Simulation summary

## trigonal GaInAg2O4 in P-3m1, no. 164, oxygen-site vacancy, site 2d at 1/3 2/3 0.42
r²SCAN with HSE06 band edges results
remark: further charges may be stable
(+/0) defect level above the top of the valence band: 1.27 eV
(+/0) defect level below the bottom of the conduction band: 0.48 eV